## K2H2S in No. 15
PET-MAD-S 1.6 (machine-learned potential) results
cell volume V (Z = 4): 415.4 Å³

## YScGe2 in Pmc21
PET-OMAD-S (machine-learned potential) results
volume of the unit cell: 162.9 Å³
number of formula units Z: 2

## Ba2HfSi2O8 in No. 100
LDA results
conventional cell volume: 379.5 Å³
number of formula units Z: 2

## CoV3N4 in P63/mmc
r2SCAN results
unit cell volume: 136.0 Å³
number of formula units Z: 2

## Ba32Ga12O in No. 1
r²SCAN+rVV10 results
unit cell volume (45 atoms): 1837 Å³

## Na3Y3IrO8 in No. 166
r2SCAN results
volume of the unit cell (hexagonal axes): 627.3 Å³
number of atoms in the cell: 45

## ZnVAlO4 in Imma
PBEsol results
cell volume (Z = 4): 277.7 Å³

## AlGa3NPAs2 in No. 8
PBEsol results
unit cell volume (16 atoms): 297.5 Å³